Simulation summary

compound, symmetry, case, functional, result
wurtzite-stannite CZGS(1 2 0), Pmn2_1, CuS termination above ZnS and CuS, r²SCAN, Δz of surface Cu (positive away from the slab center) -0.49 Å; Δz of surface S (positive away from the slab center) 0.00 Å
In2Ba4Te2S5(1 0 1), P4/mbm, a half layer of S termination above S and BaInS, r2SCAN+rVV10, Δz of surface S (positive away from the slab center) -0.10 Å
boron thiophosphate(0 1 1), I222, S termination above S and BP, r2SCAN+rVV10, Δz of surface S (positive away from the slab center) 0.05 Å
tungstic oxide(1 0 1), Pbcn, "0.5 W (out of WO) termination above W0.5O (out of WO), 2 O, 2 O, WO, WO and 2 O", r²SCAN, Δz of surface W (positive away from the slab center) -0.96 Å
LiSr2AlC4N8(1 1 -1), C2/c, LiAl termination above 3 N, r²SCAN, Δz of surface Li (positive away from the slab center) -0.29 Å; Δz of surface Al (positive away from the slab center) -0.95 Å
Ag3F8(1 0 -1), P2_1/c, a half layer of Ag termination above AgF3, r²SCAN, Δz of surface Ag (positive away from the slab center) -1.05 Å
Ti5C4N(0 1 1), Immm, a half layer of N termination above Ti, r²SCAN, Δz of surface N (positive away from the slab center) -0.09 Å
Ga3Na4Ge3O12Br(1 1 0), P-43n, a half layer of Na2O2Br termination above GaGe, r²SCAN, Δz of surface O (positive away from the slab center) -0.68 Å; Δz of surface Br (positive away from the slab center) -0.07 Å